First-principles data

ponomarevite (K$_{4}$Cu$_{4}$OCl$_{10}$); r2SCAN; NN Cu–O separation: 1.92 angstrom; NN Cu–Cl separation: 2.24 angstrom; NN K–Cl separation: 3.07 angstrom
La$_{4}$Zn$_{4}$SiGe$_{3}$ (space group No. 5); HSE06; volume per atom: 23.0 Å³ per atom
SrMn2CrF8 (space group Cmmm); r2SCAN+U; volume per atom: 14.7 Å³ per atom
NbCo3 (space group P63mc); LDA; magnetization M: 0.30 μB per atom [lab value: NbCo3 (C15, Fd-3m): saturation moment per atom 0.128 μB]
CaTiGe$_{2}$O$_{7}$ (space group No. 5), +1% biaxial strain in the (001) plane; r2SCAN; volume per atom: 12.6 Å³ per atom
Ag$_{5}$OF$_{5}$ (space group No. 12); r2SCAN; elastic constant C$_{11}$: 92.7 GPa; elastic constant C$_{12}$: 55.2 GPa; elastic constant C$_{13}$: 64.4 GPa; elastic constant C$_{22}$: 70.5 GPa; elastic constant C$_{23}$: 55.8 GPa; elastic constant C$_{33}$: 90.3 GPa
K$_{2}$LiAlBi$_{2}$ (space group No. 72); r2SCAN shifted to the HSE06 gap + spin-orbit coupling; computed absorption onset energy minus bandgap: 0.24 eV; direct optical absorption onset E$_{onset}$ at 10 μm⁻¹: 1.70 eV; direct-transition absorption coefficient α(589 nm): 24 per μm; ideal solar cell efficiency for a 0.5 μm thick absorber with direct absorption only: 19.4 %
Y$_{6}$Cu$_{5}$Ag (space group No. 65); r2SCAN; elastic shear modulus: 36.3 GPa; modulus of elasticity: 93.6 GPa; Poisson ratio: 0.29; theoretical density: 6.23 g/cm³; bulk modulus −V(∂P/∂V): 74.3 GPa; universal elastic anisotropy (A$_{U}$): 0.00
K$_{3}$AmO$_{4}$ (space group No. 13); r2SCAN; energy above the convex hull: 0.0 meV atom⁻¹; atomisation energy per atom: 4.15 eV per atom; theoretical density: 5.00 g/cm³; formation enthalpy with spin-orbit coupling: -2.196 eV per atom
Gd2Ru2O7 (space group Fd-3m), (110) surface, ending in half a plane of O over half a plane of GdRu, half a plane of O and GdRuO3; r2SCAN; shift of the outer O atoms toward the vacuum, relative to the slab midplane: -0.13 angstrom
KSbSeS (space group No. 2); r2SCAN+rVV10; K 3p orbital occupancy per atom: 6.0; occupied K 3p band center relative to the valence band maximum: -13.20 eV; Sb 5s orbital occupancy per atom: 1.8; occupied Sb 5s band center relative to the valence band maximum: -8.34 eV; Sb 5p orbital occupancy per atom: 2.5; Se 4p orbital occupancy per atom: 4.7
Li$_{2}$SrGeSe$_{4}$ (space group No. 121); r2SCAN; E$_{g}$ (r2SCAN, no SOC): 1.69 eV